With r2SCAN meta-GGA, we obtain for V2CoGa (Immm) an elastic constant C44 of 122 GPa, an elastic constant C55 of 160 GPa and an elastic constant C66 of 98.7 GPa.
With r2SCAN meta-GGA, we obtain for CuZn3 (Pmm2) an elastic constant C44 of 63.8 GPa, an elastic constant C55 of 49.7 GPa and an elastic constant C66 of 65.9 GPa.
Calculations on Sc3Ag3Au2 (P-62m) with r2SCAN meta-GGA yield an elastic constant C11 of 160 GPa, an elastic constant C12 of 75.0 GPa, an elastic constant C13 of 71.7 GPa, an elastic constant C33 of 117 GPa and an elastic constant C44 of 41.4 GPa.
Calculations on Tl2HgSiSe4 (I-42m) with r²SCAN+rVV10 yield an elastic constant C11 of 48.4 GPa, an elastic constant C12 of 23.0 GPa, an elastic constant C13 of 19.7 GPa, an elastic constant C33 of 80.4 GPa, an elastic constant C44 of 10.4 GPa and an elastic constant C66 of 10.7 GPa.
Calculations on intermetallic La₂PdAu₂ (C2/m) with r2SCAN meta-GGA yield an elastic constant C44 of 25.9 GPa, an elastic constant C55 of 27.9 GPa, an elastic constant C66 of 19.2 GPa, an elastic constant C15 of 15.8 GPa, an elastic constant C25 of 11.5 GPa and an elastic constant C35 of 8.7 GPa.
With r2SCAN meta-GGA, we obtain for titanium niobium phosphide (TiNbP) (Pnma) an elastic constant C11 of 315 GPa, an elastic constant C12 of 131 GPa, an elastic constant C13 of 91.2 GPa, an elastic constant C22 of 291 GPa, an elastic constant C23 of 123 GPa and an elastic constant C33 of 352 GPa.
Calculations on C₁₂H₁₄CoN₄O₅Se₂ (P1̄) with r²SCAN+rVV10 yield an elastic constant C44 of 3.6 GPa, an elastic constant C55 of 4.0 GPa, an elastic constant C66 of 4.1 GPa, an elastic constant C14 of -0.4 GPa, an elastic constant C15 of -1.8 GPa and an elastic constant C16 of 1.1 GPa.
With r2SCAN meta-GGA, we obtain for lanthanum yttrium tantalum nitride (La₃Y₂TaN₆) (C2/m) an elastic constant C11 of 294 GPa, an elastic constant C12 of 86.9 GPa, an elastic constant C13 of 108 GPa, an elastic constant C22 of 292 GPa, an elastic constant C23 of 106 GPa and an elastic constant C33 of 333 GPa.
With r2SCAN meta-GGA, we obtain for PtGeTe (P2₁3) an elastic constant C11 of 249 GPa, an elastic constant C12 of 57.3 GPa and an elastic constant C44 of 62.4 GPa.
With r²SCAN+rVV10, we obtain for cesium iron sulfide (Cs₇Fe₄S₈) (Cc) an elastic constant C44 of 5.6 GPa, an elastic constant C55 of 11.1 GPa, an elastic constant C66 of 5.5 GPa, an elastic constant C15 of 3.8 GPa, an elastic constant C25 of 0.0 GPa and an elastic constant C35 of -4.0 GPa.
Calculations on C₁₈H₁₄MnN₈O₄ (P1̄) with r²SCAN+rVV10 yield an elastic constant C44 of 6.4 GPa, an elastic constant C55 of 12.0 GPa, an elastic constant C66 of 6.5 GPa, an elastic constant C14 of 2.9 GPa, an elastic constant C15 of -12.6 GPa and an elastic constant C16 of -5.9 GPa.
With r2SCAN meta-GGA, we obtain for tau-manganese aluminum an elastic constant C11 of 230 GPa, an elastic constant C12 of 21.6 GPa, an elastic constant C13 of 67.4 GPa, an elastic constant C33 of 119 GPa, an elastic constant C44 of 123 GPa and an elastic constant C66 of 72.9 GPa.
With r2SCAN meta-GGA, we obtain for intermetallic La₃Ag₂Au (Cmmm) an elastic constant C44 of 20.1 GPa, an elastic constant C55 of 21.8 GPa and an elastic constant C66 of 13.3 GPa.
Calculations on gallium aluminum nitride (GaAl₃N₄) (Pm) with r2SCAN meta-GGA yield an elastic constant C11 of 397 GPa, an elastic constant C12 of 101 GPa, an elastic constant C13 of 102 GPa, an elastic constant C22 of 397 GPa, an elastic constant C23 of 137 GPa and an elastic constant C33 of 395 GPa.
With r2SCAN meta-GGA, we obtain for intermetallic MnCo₅Zn₂ (I4/mmm) an elastic constant C11 of 330 GPa, an elastic constant C12 of 45.8 GPa, an elastic constant C13 of 129 GPa, an elastic constant C33 of 232 GPa, an elastic constant C44 of 131 GPa and an elastic constant C66 of 51.6 GPa.
Calculations on AuPSe₄ (P1̄) with r²SCAN+rVV10 yield an elastic constant C24 of 8.6 GPa, an elastic constant C25 of -9.1 GPa, an elastic constant C26 of -9.2 GPa, an elastic constant C34 of 7.4 GPa, an elastic constant C35 of -11.1 GPa and an elastic constant C36 of -11.8 GPa.
With r2SCAN meta-GGA, we obtain for intermetallic Mg₅Cu₄Ag (P4/mmm) an elastic constant C11 of 101 GPa, an elastic constant C12 of 61.3 GPa, an elastic constant C13 of 64.8 GPa, an elastic constant C33 of 96.7 GPa, an elastic constant C44 of 66.3 GPa and an elastic constant C66 of 62.6 GPa.
Calculations on intermetallic Ag₅Au₂Ga₂ (C2/m) with r2SCAN meta-GGA yield an elastic constant C11 of 136 GPa, an elastic constant C12 of 103 GPa, an elastic constant C13 of 76.6 GPa, an elastic constant C22 of 114 GPa, an elastic constant C23 of 89.0 GPa and an elastic constant C33 of 124 GPa.
With r2SCAN meta-GGA, we obtain for Ti2Zn5Al (Pbam) an elastic constant C44 of 90.5 GPa, an elastic constant C55 of 90.6 GPa and an elastic constant C66 of 50.0 GPa.
With r²SCAN+rVV10, we obtain for C₉H₁₀HoNO₉ (P1̄) an elastic constant C45 of -5.8 GPa, an elastic constant C46 of 0.4 GPa and an elastic constant C56 of -2.2 GPa.
Calculations on Sr2Au3Sn (Pmm2) with r2SCAN meta-GGA yield an elastic constant C11 of 53.1 GPa, an elastic constant C12 of 31.3 GPa, an elastic constant C13 of 38.1 GPa, an elastic constant C22 of 122 GPa, an elastic constant C23 of 59.3 GPa and an elastic constant C33 of 115 GPa.
Calculations on intermetallic VAl₂₈ (I4̄3m) with r2SCAN meta-GGA yield an elastic constant C11 of 140 GPa, an elastic constant C12 of 59.6 GPa and an elastic constant C44 of 13.8 GPa.
With r²SCAN+rVV10, we obtain for C₁₂H₁₀I₃N₂Sb (P1̄) an elastic constant C24 of 1.8 GPa, an elastic constant C25 of -0.1 GPa, an elastic constant C26 of 23.1 GPa, an elastic constant C34 of 0.0 GPa, an elastic constant C35 of 0.5 GPa and an elastic constant C36 of -0.4 GPa.
With r²SCAN+rVV10, we obtain for SnRb₂I₂Br₄ (I4/m) an elastic constant C11 of 25.6 GPa, an elastic constant C12 of 5.0 GPa, an elastic constant C13 of 12.1 GPa, an elastic constant C33 of 23.8 GPa, an elastic constant C44 of 6.0 GPa and an elastic constant C66 of 3.8 GPa.